Computed values

Q: What does r2SCAN give for Ca2CuRuO6 (space group C2)?
A: The site moments (Cu) is -0.88 μB and the site moments (Ru) is 1.34 μB.

Task: estimate the r2SCAN+U+rVV10 result for Tl₂CrBr₄ (space group I4/mmm).
Answer: site moments (Cr) 3.64 μB

Q: What does r2SCAN+U give for RbCeZn₂Cl₈ (space group R3̄)?
A: The site moments (Ce) is 0.99 μB.

Q: What does r2SCAN give for CoMnCr₂Se₆ (space group R3)?
A: The site moments (Co) is 0.75 μB and the site moments (Mn) is 3.80 μB.

Task: estimate the r2SCAN+U result for LiMnF₄·H₂O (space group Pnma).
Answer: site moments (Mn) 3.29 μB

Task: estimate the r2SCAN+rVV10 result for CsCdPuSe₃ (space group Cmcm).
Answer: site moments (Pu) 4.86 μB

Q: What does r2SCAN give for MnFe₆Ga₆ (space group Immm)?
A: The site moments (Mn) is 3.86 μB.

Task: estimate the r2SCAN+U result for AlPuF₆ (space group Fm3̄m).
Answer: site moments (Pu) 4.40 μB

Task: estimate the r2SCAN result for Ti5VCo4 (space group P4/mmm).
Answer: site moments (V) -1.38 μB

Q: What does r2SCAN give for Tl₂PbCu(NO₂)₆ (space group Fmmm)?
A: The site moments (Cu) is 0.54 μB.

Q: What does r2SCAN give for La4NiAg3 (space group Pmm2)?
A: The site moments (Ni) is 0.05 μB.

Task: estimate the r2SCAN+rVV10 result for Cs₃Na₂PuCl₉ (space group P3̄m1).
Answer: site moments (Pu) 3.85 μB